Within r2SCAN+rVV10, Y4RhTe2Se (#10) is found to have a N(E_F) with SOC of 0.60 per eV per atom.
BaSrZr2O6 (#123) was studied in PBEsol+U (remark: doubtful), where its hole conductivity effective mass (directional harmonic mean) equals 1.201 m_0.